Formula, Symmetry, Functional, Remark, Result
Ti2O(PO4)2·2H2O, P-1, r²SCAN, -, conventional cell volume (38 atoms) 420.7 Å³; volume per atom 11.07 Å³
Sc8Au6InGa, C2/m, PET-OMAD-S (machine-learned potential), -, conventional cell volume 612.7 Å³; number of formula units Z 2
Al3Fe, Pm-3m, GGA-PBE, doubtful, conventional cell volume 54.97 Å³; number of atoms in the cell 4
Mn2Ir6B, Fm-3m, r²SCAN, -, conventional cell volume 490.3 Å³; number of formula units Z 4
TaNb, Fd-3m, PET-OMat-S (machine-learned potential), -, conventional cell volume 292.8 Å³; number of formula units Z 8
Zn2SnSiW2O12, P-3, GGA-PBEsol, -, conventional cell volume 185.5 Å³; number of atoms in the cell 18
BaCaCdS3, Cmcm, GGA-PBEsol, -, conventional cell volume (Z = 4) 597.8 Å³
Ga2GeSb, R3m, r²SCAN+rVV10, -, "conventional cell volume (hexagonal axes, Z = 12) 1212 Å³"
LiBr·H2O, Amm2, r²SCAN, -, conventional cell volume (Z = 2) 149.6 Å³
Rb3Mo2Cl9, P63/mmc, r²SCAN+U+rVV10, -, conventional cell volume (Z = 2) 763.0 Å³
TaHfSe4, P2/m, rVV10, -, conventional cell volume (Z = 1) 144.6 Å³; volume per atom 24.11 Å³
Sm3AgSnS7, P63, r²SCAN, -, conventional cell volume 539.8 Å³; number of formula units Z 2